crystal; space group; theory; result
orthorhombic Na4Mg2SeS3; Fmm2; PBEsol+D3(BJ); "cell volume 975.0 Å³; number of formula units Z 4; volume per atom 24.38 Å³"
RbY2AsTe2; P63/mmc; r²SCAN+rVV10; cell volume (Z = 2) 383.9 Å³